formula; space group; case; functional; remark; result
ordered In₀.₈₇₅Ga₀.₁₂₅P; F-43m; interstitial phosphorus; r2SCAN+rVV10 with HSE06 band edges; -; "(1+/0) level relative to the valence band maximum 0.74 eV; (1+/0) level's depth below the conduction band minimum 0.67 eV; (0/1-) level relative to the valence band maximum 1.29 eV; (0/1-) level's depth below the conduction band minimum 0.11 eV"
Cs₂LiAl₃F₁₂; R-3m; lithium vacancy defect; HSE; further charges may be stable; "(0/1-) level relative to the valence band maximum 1.52 eV; (0/1-) level's depth below the conduction band minimum 8.10 eV"
Cu₂InAlSe₄; I-4; tin atom occupying an indium lattice site; HSE; -; "(1+/0) level relative to the valence band maximum 1.09 eV; (1+/0) level's depth below the conduction band minimum 0.37 eV; (0/1-) level relative to the valence band maximum 1.40 eV; (0/1-) level's depth below the conduction band minimum 0.07 eV"
Sr3Mg2Cu2As4; P-3m1; interstitial H; r2SCAN with HSE06 band edges; -; "(0/1-) level relative to the valence band maximum 0.02 eV; (0/1-) level's depth below the conduction band minimum 0.98 eV"
ordered Hg₀.₂₅Zn₀.₇₅Te; Pmn2₁; antisite tellurium on the zinc sublattice, site 2a at 0 0.83 0.5; HSE; -; "(2+/1+) level relative to the valence band maximum 0.16 eV; (2+/1+) level's depth below the conduction band minimum 1.48 eV; (1+/0) level relative to the valence band maximum 0.36 eV; (1+/0) level's depth below the conduction band minimum 1.29 eV; (0/2-) level relative to the valence band maximum 1.24 eV; (0/2-) level's depth below the conduction band minimum 0.41 eV"
Te₂O₅; P2₁; oxygen vacancy defect, site 2a at 0.17 0.58 0.79; HSE; further charges may be stable; "(2+/0) level relative to the valence band maximum 1.34 eV; (2+/0) level's depth below the conduction band minimum 1.83 eV; (0/1-) level relative to the valence band maximum 2.30 eV; (0/1-) level's depth below the conduction band minimum 0.86 eV; (1-/2-) level relative to the valence band maximum 3.15 eV; (1-/2-) level's depth below the conduction band minimum 0.02 eV"
3R-WSe₂; -; niobium atom occupying a tungsten lattice site; HSE; -; "(0/1-) level relative to the valence band maximum 0.09 eV; (0/1-) level's depth below the conduction band minimum 1.45 eV"
Zn₂In₂S₅; R3m; sulfur vacancy defect, site 3a at 0 0 0.95; r2SCAN+rVV10 with HSE06 band edges; "further charges may be stable; The perfect crystal gains by a distortion that a defect or a carrier set off in another calculation, so it is probably unstable at 0 K, and these numbers are for the undistorted form"; "(2+/0) level relative to the valence band maximum 0.24 eV; (2+/0) level's depth below the conduction band minimum 0.62 eV"